compound & space group & method & result \\
\hline
LuCo3Ge2 & P6/mmm & DFT-PBE & conventional cell volume (6 atoms) 86.16 Å³ \\
ScPd₅Ge & P4/mmm, no. 123 & DFT (r2SCAN) & volume of the unit cell (7 atoms) 111.6 Å³; volume per atom 15.94 Å³ \\
Al₅P₃Se₃ & Pmm2, no. 25 & DFT-PBEsol & unit cell volume 244.6 Å³; number of formula units Z 1 \\
LuGaO₃ & P6₃cm, no. 185 & SevenNet-l3i5 (machine-learned potential) & volume of the unit cell (30 atoms) 361.4 Å³ \\
Sn₃SiGe & Imma, no. 74 & PET-OMAD-S (machine-learned potential) & unit cell volume 578.1 Å³; number of formula units Z 4 \\
YPd & Cmcm, no. 63 & OFR2 & unit-cell volume 174.1 Å³; number of formula units Z 4 \\
InGa6YN8 & P-42m & GFN1-xTB (tight binding) & unit-cell volume 207.4 Å³; number of atoms in the cell 16 \\
TiV₃N₄ & Pm3̄m, no. 221 & DFT (r2SCAN) & cell volume V 73.04 Å³; number of formula units Z 1 \\
NaZrAu₂Sn₂ & I4̄2d, no. 122 & DFT (r2SCAN) & cell volume V 557.5 Å³; number of formula units Z 4 \\
Hf₂ZrIn₃C₆ & P2/m, no. 10 & DFT-PBEsol & cell volume V 156.4 Å³; number of formula units Z 1 \\
Lu₂Se₃ & R3̄c, no. 167 & DFT (r2SCAN) & cell volume (hexagonal axes) 814.3 Å³; number of atoms in the cell 30 \\
PtCoO2 & R-3m & SCAN & unit-cell volume (hexagonal axes, Z = 3) 121.6 Å³ \\